First-principles data

According to DFT (r2SCAN), hexagonal HoCuSi (P63/mmc, #194) has a B_0 of 104 GPa. According to DFT (r2SCAN), PdTiO4 (I41md) has a B_0 of 228 GPa. According to DFT (r2SCAN), MgRh3O6 (P2/m) has a B_0 of 211 GPa. At the DFT (r2SCAN) level, orthorhombic CaGa (Cmcm, #63) shows a B_0 of 39 GPa.